Calculated properties

According to SevenNet-0+D3(BJ) (machine-learned potential), HfZrO4 [P-4m2] has a unit cell volume of 67.39 Å³, a number of atoms in the cell of 6 and a volume per atom of 11.23 Å³.
According to HSE, Li3H2F [Immm] has a volume of the conventional unit cell (12 atoms) of 96.73 Å³.
According to r²SCAN, the W-Mo compound W2Mo [P-3m1] has a unit cell volume (Z = 1) of 47.47 Å³.
According to r²SCAN, Al3Cu2CoCa3Sr3 [Cm] has a cell volume (Z = 2) of 743.3 Å³.
According to GGA-PBEsol, Lu2RuAgC (lutetium ruthenium silver carbide) [P4/mmm] has a unit cell volume (5 atoms) of 87.64 Å³.
At the r²SCAN level, CdSn2ZnTe4 (cadmium tin zinc telluride) [C2/m] shows a unit cell volume (16 atoms) of 461.6 Å³ and a volume per atom of 28.85 Å³.
According to r²SCAN, YbY2HfSe6 [R3] has a volume of the conventional unit cell (hexagonal axes, 30 atoms) of 826.8 Å³.
According to GGA-PBEsol, CdAsP [I212121] has a cell volume V (12 atoms) of 277.6 Å³ and a volume per atom of 23.13 Å³.
According to r2SCAN+rVV10, Bi2HgAgBa3K [Pmm2] has a unit-cell volume of 290.8 Å³ and a number of formula units Z of 1.
At the PBE+D3 level, α-Al shows a cell volume V of 64.26 Å³ and a number of atoms in the cell of 4.
According to GGA-PBEsol, Pb3CdTe4 (lead cadmium telluride) [Cmmm] has a conventional cell volume of 504.8 Å³ and a number of formula units Z of 2.
At the r²SCAN level, Zr3Pd4Si4 (zirconium palladium silicide) [Immm] shows a cell volume (Z = 2) of 355.1 Å³.
At the HSE06+D3 level, MgZn3Te4 [I-42m] shows a unit cell volume of 458.2 Å³ and a number of formula units Z of 2.
According to B3LYP, TiBe8Zn8Ge15N32 [P-4] has a volume of the conventional unit cell (64 atoms) of 673.3 Å³ and a volume per atom of 10.52 Å³.
According to r2SCAN+rVV10, Al2MgON2HF [P-3m1] has a unit cell volume (Z = 2) of 165.0 Å³.
According to r2SCAN+rVV10, Rb4HgBr6 (rubidium mercury bromide) [R-3c] has a unit-cell volume (hexagonal axes, Z = 6) of 2349 Å³ and a volume per atom of 35.59 Å³.